Computed values

With r²SCAN+D3(BJ), we obtain for Ge1 O1 Zr3(110) surface in Cmcm (film 10.1 angstroms in thickness) a work function φ of 3.62 eV.